Simulation summary

Compound	Symmetry	Functional	Result
CaFeF5	C2/c	r²SCAN+U, with HSE06's ε∞	maximum zone-center phonon frequency with LO-TO splitting 681 cm^-1; zero-frequency birefringence 0.54
iron(II) oxide	C2/c	r²SCAN+U, with HSE06's ε∞	maximum zone-center phonon frequency with LO-TO splitting 601 cm^-1; polar coupling factor 1/ε(∞) − 1/ε(0) 0.139
Ni3Pt3Rh4Ir2O18	P3	r²SCAN+U, with HSE06's ε∞	maximum zone-center phonon frequency with LO-TO splitting 639 cm^-1